| crystal | space group | method | result |
|---|---|---|---|
| Cd5Se3Te2 | Imm2, No. 44 | Stillinger-Weber (force field) | unit cell volume 601.5 Å³; number of formula units Z 2 |
| PtGe3 | Cmce, No. 64 | r2SCAN meta-GGA | conventional cell volume (Z = 8) 559.4 Å³ |
| Li3TaSe2Te2 | Cmm2, No. 35 | MACE-MPA-0 (machine-learned potential) | volume of the conventional unit cell 540.8 Å³; number of atoms in the cell 16 |
| Ca4Pt4Si3Ge | R3 | MACE-MPA-0 (machine-learned potential) | unit-cell volume (hexagonal axes, 36 atoms) 790.2 Å³; volume per atom 21.95 Å³ |
| YAu2Ga2 | I4/mmm, No. 139 | HSE06 hybrid DFT | unit cell volume (Z = 2) 198.2 Å³; volume per atom 19.82 Å³ |
| Sm4GaSbS9 | Aea2 | DFT-LDA | volume of the conventional unit cell (120 atoms) 2573 Å³ |
| ordered Sn0.75Si0.25O2 | Immm, No. 71 | DFT (PBE) | conventional cell volume 274.3 Å³; number of atoms in the cell 24 |
| MnRh5Zn6 | Immm, No. 71 | r2SCAN meta-GGA | cell volume V (Z = 2) 323.0 Å³ |
| B20 cobalt monosilicide | - | revTPSS | volume of the unit cell 83.92 Å³; number of atoms in the cell 8 |
| Zr4RuAlC2 | P-6m2, No. 187 | DFT-LDA | volume of the unit cell 126.3 Å³; number of atoms in the cell 8 |
| caesium iodide | P63/mmc, No. 194 | DFT-LDA | volume of the conventional unit cell 258.4 Å³; number of formula units Z 2 |
| ScAg2In | Fm-3m | r2SCAN+rVV10 | cell volume (16 atoms) 301.4 Å³; volume per atom 18.84 Å³ |
| Cs4Rb3Ni2F11 | I4mm, No. 107 | r2SCAN+U | conventional cell volume (Z = 2) 795.2 Å³ |
| Cu2CdVS2Se2 | Fmm2 | r2SCAN meta-GGA | volume of the unit cell (Z = 4) 677.4 Å³ |
| Ag9Cu | P4/m | DFT (PBEsol) | cell volume V (10 atoms) 161.3 Å³ |
| Na2HgSe2 | I4/mmm, No. 139 | DFT-LDA | cell volume V (10 atoms) 273.9 Å³ |
| Ba2PtIrN2 | P42/mnm | r2SCAN meta-GGA | unit-cell volume (12 atoms) 251.2 Å³ |
| MoSi3C4 | Cm, No. 8 | PET-OMat-S (machine-learned potential) | volume of the conventional unit cell 178.2 Å³; number of atoms in the cell 16 |
| MnBr2Cl | Pnna, No. 52 | r2SCAN+U+rVV10 | volume of the conventional unit cell 407.2 Å³; number of atoms in the cell 16 |
| indium antimonate | Cmcm, No. 63 | MACE-MPA-0 (machine-learned potential) | unit cell volume 363.9 Å³; number of formula units Z 4 |
| AuInAl | F-43m | DFT (PBEsol) | unit cell volume 247.4 Å³; number of formula units Z 4 |
| SrAl2B2O7 | R32, No. 155 | DFT (PBEsol) | volume of the conventional unit cell (hexagonal axes, 36 atoms) 502.8 Å³ |
| Pt2AgIrCu4Al12 | Cm, No. 8 | HSE06 hybrid DFT | unit cell volume 621.9 Å³; number of formula units Z 2 |
| NaYbS2 | R-3m, No. 166 | r2SCAN+D4 | volume of the unit cell (hexagonal axes) 260.6 Å³; number of formula units Z 3 |
| Ca2Au3Ga3Ge2 | P-4m2, No. 115 | r2SCAN meta-GGA | unit cell volume (Z = 1) 202.9 Å³; volume per atom 20.29 Å³ |
| Y12Ni6Pb | Im-3, No. 204 | DFT (PBE) | unit-cell volume 924.9 Å³; number of atoms in the cell 38 |
| In2Ga2As3Sb | P3m1, No. 156 | DFT (PBEsol) | unit cell volume (8 atoms) 215.6 Å³ |
| Na2CdPbO4 | P2/m, No. 10 | r2SCAN meta-GGA | volume of the unit cell 105.3 Å³; number of formula units Z 1 |
| SiGe | C2/m, No. 12 | GFN1-xTB (tight binding) | unit cell volume 370.8 Å³; number of formula units Z 8 |
| chalcopyrite CdSiAs2 | I-42d | PET-MAD-S 1.6 (machine-learned potential) | unit cell volume 383.6 Å³; number of formula units Z 4; volume per atom 23.97 Å³ |
| BaMgTe2 | R3m, No. 160 | MACE-MPA-0 (machine-learned potential) | unit cell volume (hexagonal axes, Z = 3) 416.2 Å³ |
| CrGaNbVO8 | Cm, No. 8 | r2SCAN meta-GGA | volume of the conventional unit cell (Z = 2) 287.8 Å³ |